First-principles data

formula & symmetry & system & theory & remark & formation energy E$_{f}$ [eV] \\
\hline
Ga7P3As2Sb2 & Cm & neutral Sb-on-P antisite (site 2 of 3), 42-atom cell, from the pure elements & PET-OMat-S+D3(BJ) (machine-learned potential) & - & 0.55 \\
SnGe2Si5 & Pmm2 & neutral Si vacancy (next to 2 Ge and 2 Si), 32-atom cell, from the pure elements & r2SCAN & - & 3.13 \\
maricite-type AgMgVO$_{4}$ & - & neutral $\mathrm{Vac_{Ag}}$, Ag-rich limit & r2SCAN & - & 0.95 \\
LiCa3SiS3 & I-43m & neutral S vacancy, S-rich & r2SCAN & - & 5.17 \\
Hf5 N6 Y1 & C2/m & neutral $\mathrm{V_{N}}$, N-rich limit & r2SCAN & - & 3.64 \\
Cs2NaScH6 & Fm-3m & neutral Na-on-Sc antisite, 40-atom cell, from the pure elements & SCAN & doubtful: it includes the strain energy of another functional's geometry & 6.16 \\
As1 In5 Sb4 & Cm & neutral $\mathrm{H_{i}}$, supercell size: 30 atoms, reference: pure elements & r2SCAN & doubtful & 1.06 \\
Ta3Ge2 & P4/mbm & neutral Ta vacancy (6-fold site), 30-atom cell, Ge-rich & MACE-MPA-0 (machine-learned potential) & - & 0.45 \\